Crystal & Space group & Theory & Result \\
\hline
CrGa$_2$B$_2$ & Imm2, no. 44 & PET-OMat-S (machine-learned potential) & unit cell volume 116.9 Å³; number of formula units Z 2 \\
Rb$_6$W$_2$MoO$_{12}$ & C2/m, no. 12 & r2SCAN meta-GGA & volume of the conventional unit cell (Z = 4) 1711 Å³ \\
Na$_2$AlOsO$_6$ & Fm$\bar{3}$m, no. 225 & r2SCAN meta-GGA & unit-cell volume (Z = 4) 418.0 Å³ \\
K2FeVBr6 & P21/c & r2SCAN+U & unit-cell volume 566.0 Å³; number of formula units Z 2 \\
In2AlN2 & Pmc21 & r2SCAN meta-GGA & cell volume (Z = 16) 1239 Å³; volume per atom 15.49 Å³ \\
Pb$_6$S$_5$Se & C2/m, no. 12 & GGA-PBEsol & unit cell volume (Z = 2) 627.8 Å³; volume per atom 26.16 Å³ \\
CeAgBr6 & P-1 & r2SCAN+rVV10 & volume of the conventional unit cell (Z = 1) 260.8 Å³ \\
NbRu & P4/nmm & PET-OMAD-S (machine-learned potential) & unit cell volume 62.42 Å³; number of atoms in the cell 4 \\
PdGe$_3$P$_4$ & I$\bar{4}$2m, no. 121 & SevenNet-l3i5 (machine-learned potential) & unit cell volume 332.8 Å³; number of formula units Z 2; volume per atom 20.80 Å³ \\
Cu$_5$In & P$\bar{6}$2m, no. 189 & r2SCAN meta-GGA & unit cell volume (6 atoms) 78.40 Å³ \\
aluminum arsenide & - & GGA-PBEsol & unit cell volume 187.5 Å³; number of formula units Z 4 \\
titanium digermanide & Immm, no. 71 & PET-OMat-S (machine-learned potential) & unit-cell volume 98.08 Å³; number of formula units Z 2 \\
IrCoGa$_2$ & P4/mmm, no. 123 & WC & cell volume V 51.32 Å³; number of atoms in the cell 4 \\
CdY$_2$ScN & P4/mmm, no. 123 & AM05 & volume of the unit cell (Z = 1) 101.5 Å³ \\
AgInCl4 & No. 112 & r2SCAN+rVV10 & unit cell volume (Z = 2) 342.1 Å³ \\
MnRh$_2$Al & Fm$\bar{3}$m, no. 225 & HSE06 hybrid DFT & conventional cell volume 219.5 Å³; number of atoms in the cell 16 \\